Within r2SCAN+rVV10, the (0001) facet of mercury phosphide (HgP2) (P6_3/mmc, no. 194) (outermost layer Hg, subsurface P, from the bulk band edges) is found to have a conduction band minimum below the vacuum level of 4.39 eV.
The (0001) facet of intermetallic SmAu3Al7 (R-3c, no. 167) (outermost layer 3 Al, subsurface Au3Al) was studied in r2SCAN meta-GGA, where its work function φ equals 4.37 eV.